Compound & Symmetry & Functional & Result \\
\hline
kotulskite (PdTe) & - & GGA-PBEsol & unit cell volume (Z = 2) 84.04 Å³ \\
ordered GaTe$_{0.25}$Se$_{0.75}$ & P3m1 & PET-OMat-S+D3(BJ) (machine-learned potential) & unit cell volume (8 atoms) 206.4 Å³ \\
ZrPt2SSe5 & P3m1 & rev-vdW-DF2 & cell volume (Z = 1) 197.8 Å³; volume per atom 21.97 Å³ \\
CdAlSbSe & I2$_1$2$_1$2$_1$ & r²SCAN & volume of the conventional unit cell 463.7 Å³; number of formula units Z 4 \\
Nb$_2$O$_4$BrCl & Pmn2$_1$ & r²SCAN+rVV10 & volume of the conventional unit cell (16 atoms) 300.8 Å³; volume per atom 18.80 Å³ \\
BaBiLiSSe$_2$ & Cmcm & SevenNet-l3i5+D3(BJ) (machine-learned potential) & unit-cell volume (Z = 4) 618.3 Å³ \\
In$_2$NP & P$\bar{6}$m2 & PBE+D3(BJ) & cell volume V (Z = 1) 97.44 Å³ \\
normal spinel Zn$_2$SnO$_4$ & - & HSEsol+SOC & volume of the conventional unit cell 628.8 Å³; number of atoms in the cell 56 \\
RuCuZn$_2$ & Fm$\bar{3}$m & r²SCAN & conventional cell volume 205.9 Å³; number of atoms in the cell 16; volume per atom 12.87 Å³ \\
Mg2ScNbO6 & P4/mmm & GGA-PBE & cell volume 127.4 Å³; number of formula units Z 1; volume per atom 12.74 Å³ \\
ThRu$_2$P$_2$ & I4/mmm & r²SCAN & unit cell volume (10 atoms) 169.8 Å³ \\
HfPt$_2$NiSi$_4$ & Pm & GGA-PBEsol & unit cell volume 120.9 Å³; number of formula units Z 1 \\
CoPtSi$_2$ & P2$_1$ & GGA-PBEsol & unit cell volume 99.47 Å³; number of atoms in the cell 8; volume per atom 12.43 Å³ \\
SrCoPdO6 & P-31m & BEEF-vdW & unit-cell volume (Z = 2) 245.8 Å³ \\
PbGe3 & P-4m2 & mBEEF & conventional cell volume (Z = 1) 108.5 Å³ \\
Sr$_2$Ca$_4$TeSe$_5$ & C2 & MS0 & unit cell volume 702.0 Å³; number of atoms in the cell 24 \\
Mg$_2$GdLi & I4/mmm & r²SCAN & cell volume V 198.7 Å³; number of formula units Z 2; volume per atom 24.84 Å³ \\
C$_{20}$H$_{10}$N$_4$S$_2$ & P$\bar{1}$ & rVV10 & unit cell volume (36 atoms) 397.4 Å³ \\
ordered AlP$_{0.5}$As$_{0.5}$ & P3m1 & PET-OMAD-S (machine-learned potential) & cell volume 86.54 Å³; number of atoms in the cell 4 \\
Hg$_4$STe$_3$ & P3m1 & r²SCAN & cell volume 264.8 Å³; number of formula units Z 1 \\
NiF$_4$ & I4$_1$md & r²SCAN+U & conventional cell volume (Z = 4) 213.8 Å³; volume per atom 10.69 Å³ \\
FeCo$_3$Al$_2$ & P4/mmm & WC & cell volume 68.09 Å³; number of formula units Z 1 \\
Rb$_2$LiNbS$_4$ & Fddd & r²SCAN+rVV10 & volume of the conventional unit cell (64 atoms) 1841 Å³ \\
CaPdBr$_6$ & R$\bar{3}$ & PW91 & unit-cell volume (hexagonal axes) 716.7 Å³; number of atoms in the cell 24 \\
RuWCN & Pmm2 & SevenNet-l3i5 (machine-learned potential) & cell volume V (Z = 1) 40.96 Å³ \\
Ta$_3$Mo$_3$Sb$_2$ & R32 & GGA-PBEsol & volume of the conventional unit cell (hexagonal axes, 24 atoms) 408.0 Å³ \\
BaZnOTe & P3m1 & PET-MAD-S 1.6 (machine-learned potential) & unit-cell volume 101.4 Å³; number of formula units Z 1; volume per atom 25.34 Å³ \\
SiO$_2$ & P6$_3$22 & SevenNet-0+D3(BJ) (machine-learned potential) & unit cell volume 188.1 Å³; number of atoms in the cell 12; volume per atom 15.68 Å³ \\
CuCrSe$_2$ & R3m & r²SCAN+rVV10 & volume of the conventional unit cell (hexagonal axes, 12 atoms) 225.9 Å³ \\
LiAgCrO$_4$ & I$\bar{4}$ & SG4 & conventional cell volume 202.9 Å³; number of atoms in the cell 14 \\
YbTiWO6 & P4mm & GGA-PBEsol & unit-cell volume 112.2 Å³; number of formula units Z 1; volume per atom 12.47 Å³ \\
Sc3AlO & Pmmm & HSE & cell volume 85.79 Å³; number of atoms in the cell 5 \\